First-principles data

Compound, Symmetry, Functional, Result
MnAl3, "Pm-3m, No. 221", r²SCAN, unit cell volume (Z = 1) 59.16 Å³; volume per atom 14.79 Å³
Mg2NiO4, "Cmmm, No. 65", HSE, unit cell volume 139.4 Å³; number of formula units Z 2; volume per atom 9.960 Å³